Calculated properties

Gd3Cu3Sb4 (I-43d) / r2SCAN meta-GGA / unsigned on-site spin magnetic moment (Gd, w/ SOC) 7.02 Bohr magnetons / net spin moment with SOC 6.97 μB per formula unit
rhombohedral Mn2Cm3Sb3O14 (R-3m) / r2SCAN+U / Cm spin moment magnitude (with SOC) 6.23 Bohr magnetons / net spin moment with SOC 6.83 μB per formula unit
double perovskite La2CuIrO6 (P-1) / r2SCAN meta-GGA / unsigned on-site spin magnetic moment (Cu, w/ SOC) 0.58 Bohr magnetons
Mg4VPt5 (P4/mmm) / r2SCAN meta-GGA / unsigned on-site spin magnetic moment (V, w/ SOC) 1.64 Bohr magnetons
cubic WFe3 (Fm-3m) / r2SCAN meta-GGA / unsigned on-site spin magnetic moment (W, w/ SOC) 0.44 Bohr magnetons / net spin moment with SOC 6.43 μB per formula unit
tetragonal YbPdP (I41md) / r2SCAN meta-GGA / unsigned on-site spin magnetic moment (Yb, w/ SOC) 0.14 Bohr magnetons
tetragonal Mn2Ir5SnB2 (P4/mbm) / r2SCAN meta-GGA / unsigned on-site spin magnetic moment (Mn, w/ SOC) 4.20 Bohr magnetons
CrPd9Te2 (P4/mmm) / r2SCAN meta-GGA / unsigned on-site spin magnetic moment (Cr, w/ SOC) 3.53 Bohr magnetons